We ran r²SCAN+rVV10 on a neutral vacancy on the Ir sublattice ($\mathrm{v_{Ir}}$) in VMnIr$_{2}$ (P4/mmm, No. 123) (supercell of 32 atoms) (remark: doubtful) and found that its DOS within ~0.4 eV of E$_{F}$ is 0.817 states/eV per atom, its DOS spin polarization near E$_{F}$ is -30.53 %, its total spin magnetic moment of the cell is 17.38 Bohr magnetons and its maximum site-projected spin moment is 3.365 Bohr magnetons.
When IrSnPb (P4/nmm, No. 129) (1/1 superlattice) is calculated with DFT (LDA), the DOS within ~0.4 eV of E$_{F}$ is 0.419 states/eV per atom.
We ran DFT-PBEsol on a neutral Zn-on-In antisite in Y2Zn2In (P4/mbm) (30-atom cell) and found that its DOS within ~0.4 eV of E$_{F}$ is 0.793 states/eV per atom.
When Fe$_{4}$MnCoPt$_{4}$Ni$_{2}$ (P4mm, No. 99) is calculated with HSE12s, the DOS within ~0.4 eV of E$_{F}$ is 0.297 states/eV per atom, the DOS spin polarization near E$_{F}$ is -31.11 % and the maximum site-projected spin moment is 4.218 Bohr magnetons.
When Sn at the Ru position ($\mathrm{Sn_{Ru}}$) (site 2 of 2) in 9R-BaRuO$_{3}$ (1-in-6 replacement) is calculated with OFR2 (remark: doubtful: the average over energy may be far from the value at the Fermi level itself, and can even change the other way), the DOS within ~0.4 eV of E$_{F}$ is 0.583 states/eV per atom.
When Mg$_{3}$Pd$_{3}$In (R$\bar{3}$m, No. 166) is calculated with DFT-PBEsol, the DOS within ~0.4 eV of E$_{F}$ is 0.356 states/eV per atom.
We ran MS2 on CoGe (R-3m) and found that its DOS within ~0.4 eV of E$_{F}$ is 0.291 states/eV per atom, its DOS spin polarization near E$_{F}$ is 17.29 % and its maximum site-projected spin moment is 0.947 Bohr magnetons.
When a neutral native Ta interstitial ($\mathrm{Ta_{i}}$) in Sr$_{2}$TaNbO$_{6}$ (P4/mmm, No. 123) (supercell of 30 atoms) is calculated with DFT (LDA), the DOS within ~0.4 eV of E$_{F}$ is 0.276 states/eV per atom.
When Mo$_{2}$WB$_{6}$ (R$\bar{3}$m, No. 166) is calculated with optB86b-vdW, the DOS within ~0.4 eV of E$_{F}$ is 0.419 states/eV per atom.
When a neutral vacancy on the N sublattice ($\mathrm{v_{N}}$) (next to 3 Mo and 3 V) in VMo$_{3}$N$_{4}$ (P$\bar{6}$m2, No. 187) (supercell of 32 atoms) is calculated with r²SCAN-L, the DOS within ~0.4 eV of E$_{F}$ is 0.434 states/eV per atom.
When Sc$_{2}$ZnGa (P4/mmm, No. 123) is calculated with DFT (LDA), the DOS within ~0.4 eV of E$_{F}$ is 0.683 states/eV per atom.
When a neutral H interstitial defect ($\mathrm{H_{i}}$) in Sc$_{3}$Ru$_{2}$Ni (P4/mmm, No. 123) (supercell of 24 atoms) is calculated with DFT-PBEsol, the DOS within ~0.4 eV of E$_{F}$ is 0.454 states/eV per atom.
When FePdB$_{2}$ (Imma, No. 74) (opposite spins on successive (010) layers) is calculated with DFT-r2SCAN, the DOS within ~0.4 eV of E$_{F}$ is 0.379 states/eV per atom and the maximum site-projected spin moment is 1.664 Bohr magnetons.
We ran DFT-HSE06 on SnGe (P-6m2) and found that its DOS within ~0.4 eV of E$_{F}$ is 0.029 states/eV per atom.
When Cr at the vanadium position ($\mathrm{Cr_{V}}$) in NbVAl$_{2}$ (P4/mmm, No. 123) (12.5% Cr doping) is calculated with DFT-r2SCAN, the DOS within ~0.4 eV of E$_{F}$ is 0.604 states/eV per atom, the DOS spin polarization near E$_{F}$ is 6.56 %, the total spin magnetic moment of the cell is 8.534 Bohr magnetons and the maximum site-projected spin moment is 3.213 Bohr magnetons.
When a sheet of Pd5BiSe2 is calculated with DFT-HSE06, the DOS within ~0.4 eV of E$_{F}$ is 0.303 states/eV per atom.
We ran DFT (LDA) on Ta$_{4}$TiVN$_{6}$ (P$\bar{6}$, No. 174) and found that its DOS within ~0.4 eV of E$_{F}$ is 0.170 states/eV per atom.
We ran DFT-PBEsol on ScAlGe (P4/nmm) and found that its DOS within ~0.4 eV of E$_{F}$ is 0.496 states/eV per atom.
We ran HSE12 on Ta$_{9}$Nb$_{2}$ (C2/m, No. 12) and found that its DOS within ~0.4 eV of E$_{F}$ is 1.001 states/eV per atom.
When VMo$_{3}$Se$_{7}$Te (P3m1, No. 156) is calculated with rev-vdW-DF2, the DOS within ~0.4 eV of E$_{F}$ is 0.253 states/eV per atom, the DOS spin polarization near E$_{F}$ is -13.07 % and the maximum site-projected spin moment is 0.826 Bohr magnetons.
When a neutral vacancy on the Si sublattice ($\mathrm{V_{Si}}$) (site 1 of 2) in 6R-CaSi$_{2}$ (supercell of 24 atoms) is calculated with optB86b-vdW (remark: doubtful), the DOS within ~0.4 eV of E$_{F}$ is 0.243 states/eV per atom.
When Sr$_{2}$Mg$_{2}$SiGa (P2$_{1}$/m, No. 11) is calculated with DFT-r2SCAN, the DOS within ~0.4 eV of E$_{F}$ is 0.383 states/eV per atom.
We ran vdW-DF2 on TaPb$_{2}$ (Fddd, No. 70) and found that its DOS within ~0.4 eV of E$_{F}$ is 0.557 states/eV per atom.
We ran revTPSS on Sn at the W position ($\mathrm{Sn_{W}}$) in WRh$_{3}$ (P6$_{3}$/mmc, No. 194) (25% Sn doping) and found that its DOS within ~0.4 eV of E$_{F}$ is 0.747 states/eV per atom.
We ran optPBE-vdW on Se substituting for O in Ti3Cu3O (Fd-3m) (1 in 4) and found that its DOS within ~0.4 eV of E$_{F}$ is 0.974 states/eV per atom.
When a neutral vacancy on the C sublattice ($\mathrm{V_{C}}$) (site 2 of 4) in NbTi$_{5}$C$_{6}$ (P2/m, No. 10) (supercell of 24 atoms) is calculated with DFT-HSE06, the DOS within ~0.4 eV of E$_{F}$ is 0.200 states/eV per atom.
When B2 RhAl is calculated with sX-LDA, the DOS within ~0.4 eV of E$_{F}$ is 0.248 states/eV per atom.
When Ba$_{2}$InGa$_{7}$ (P$\bar{4}$m2, No. 115) is calculated with WC, the DOS within ~0.4 eV of E$_{F}$ is 0.288 states/eV per atom.
We ran HSE12 on La at the Y position ($\mathrm{La_{Y}}$) in Mg$_{3}$Y$_{3}$PdGa$_{2}$ (P31m, No. 157) (1-in-9 replacement) and found that its DOS within ~0.4 eV of E$_{F}$ is 0.518 states/eV per atom.
When Sn at the Ge position ($\mathrm{Sn_{Ge}}$) in Y$_{4}$Ir$_{7}$Ge$_{6}$ (Im$\bar{3}$m, No. 229) (16.7% Sn doping) is calculated with DFT-r2SCAN, the DOS within ~0.4 eV of E$_{F}$ is 0.335 states/eV per atom.
When a neutral Ir vacancy (10-fold site) in SrIr6SiAs3 (P-6m2) (33-atom cell) is calculated with DFT-HSE06, the DOS within ~0.4 eV of E$_{F}$ is 0.292 states/eV per atom.
We ran DFT-r2SCAN on a neutral Sc-on-Pd antisite ($\mathrm{Sc_{Pd}}$) in ScPdGa$_{5}$ (P4/mmm, No. 123) (supercell of 28 atoms) and found that its DOS within ~0.4 eV of E$_{F}$ is 0.347 states/eV per atom.